DFT results

DFT-LDA gives H$_{4}$SnP$_{2}$F$_{2}$ in C2/m (-3% biaxial strain in (001), no Poisson relaxation) a theoretical electronic band gap of 1.07 eV.
G0W0 with spin-orbit coupling predicts that HgF$_{2}$ in P4$_{2}$/mnm has a theoretical electronic band gap of 3.71 eV.